At the r2SCAN level, cubic RbCaH3 (Pm-3m, cubic) shows a conventional cell volume (5 atoms) of 92.05 Å³.
At the SevenNet-0+D3(BJ) (machine-learned potential) level, MgCdGe2As4 (I-4) shows a conventional cell volume of 398.3 Å³, a number of atoms in the cell of 16 and a volume per atom of 24.89 Å³.
According to PBEsol, tetragonal CaMg2Cu2 (I4/mmm, tetragonal) has a conventional cell volume of 200.6 Å³ and a number of atoms in the cell of 10.
According to mBEEF, hexagonal CdSnSSe (P-6m2, hexagonal) has a conventional cell volume of 194.6 Å³ and a number of atoms in the cell of 8.